Calculated properties

compound; space group; case; observed; theory; remark; result
amorphous aluminum-silicon-oxygen (25 at.% Al, 12.5 at.% Si and 62.5 at.% O); -; Nb_Al, average over sites, Fermi level at the valence band maximum, μ_Nb from bcc Nb and μ_Al from fcc Al; -; r²SCAN; "the same calculation in HSE06 failed its lab check; a learned potential made the glass"; "formation energy (charge +2) -1.19 eV; formation energy (charge +1) 0.38 eV; formation energy (charge 0) 3.23 eV; formation energy (charge -1) 6.87 eV"
hexagonal magnesium diboride; -; uniaxially strained by -3% along [11-20]; unstrained MgB2 (P6/mmm): band gap = 0 eV (a metal, no gap); LDA; -; calculated band gap 0.00 eV
triclinic Ra₃TiTa₂O₉; P-1; -; -; r²SCAN+U shifted to the HSE06 gap; -; "refractive index at long wavelengths 2.62; electronic permittivity 6.85; refractive index at 589 nm 1.47; birefringence at long wavelengths 0.113; birefringence at 589 nm 0.785; onset of direct absorption at 1 per μm 1.23 eV"
monoclinic C₁₂H₁₂NO₂P; P2₁; -; -; r²SCAN+rVV10; -; "nearest neighbours (H–O) 0.98 Å; nearest neighbours (H–N) 1.03 Å; nearest neighbours (C–H) 1.08 Å; nearest neighbours (C–C) 1.39 Å; nearest neighbours (P–O) 1.50 Å"
YInO3; P63cm; at 300 K; -; r²SCAN; -; "lattice thermal conductivity (a) 12 W/(m K); lattice thermal conductivity (b) 12 W/(m K); lattice thermal conductivity (c) 13 W/(m K)"
tetragonal Rb₂TaSCl₅; I4mm; -; -; r²SCAN+rVV10; -; "hole mass (in the ab plane) 3.1 m_e; hole mass (along c) 1.1 m_e"
monoclinic La₂RuGe; P2₁/m; -; -; r²SCAN; -; "plasma frequency 2.79 eV; rms Fermi velocity 3.23 ×10⁵ m/s; resistivity times mean free path 21.8 ×10⁻¹⁶ Ω m²; lowest plasma frequency 2.15 eV; highest plasma frequency 3.19 eV; resistivity times mean free path along best axis 17.3 ×10⁻¹⁶ Ω m²"
monoclinic La₂Ni₃Si₂; P2₁/c; La 3d photoelectron line, reference: fcc lanthanum, in space group 225; -; r²SCAN; -; initial state part of the shift -0.36 eV
Y3Ga5O12; Ia-3d; (110) surface, ending in half a plane of Ga over O, from the bulk band edges; -; r²SCAN; -; surface electron affinity 2.93 eV
orthorhombic Co₃Sb; Cmcm; -; -; r²SCAN; -; volume 14.1 Å³/atom
monoclinic Cu₂PdF₈; C2/m; -; -; r²SCAN+rVV10; -; density 4.89 g/cm³
tetragonal SiZrTi₂O₈; P422; -; -; LDA; doubtful: it includes the strain energy of another functional's geometry; energy of formation -3.06 eV/atom
monoclinic Cu₂ZrTe₃; C2/m; F_Te, 4i site at (0.42, 0, 0.64); -; HSE; -; "transition level above valence band (+1/0) 0.24 eV; transition level below conduction band (+1/0) 0.06 eV"
tetragonal Hf₅Zn; P4/mmm; -; -; HSE03; -; calculated band gap 0.00 eV
tetragonal TiSiO₄ (titanium orthosilicate); I-4; -1% equibiaxial strain in (001); -; GGA-PBEsol; without LO-TO splitting; top optical phonon 1078 cm-1
tetragonal SrZn₂InSn; I4mm; -; -; r²SCAN; -; states at the Fermi level 0.23 per eV per atom